First-principles data

r2SCAN meta-GGA predicts that Pt$_{2}$PdV (I4/mmm) has a C$_{abs}$/V of a small sphere in water (400–700 nm) of 8.6 μm²/μm³ and a C$_{abs}$/V of a small sphere in water (700–1350 nm) of 2.9 μm²/μm³.